Calculated properties

* Sm0.9Nb0.1O1.6/4H-SiC insulator-semiconductor interface: dielectric-dependent PBE0 (remark: a learned potential made the glass; 4f levels left out) calculated E_g of the dielectric 5.39 eV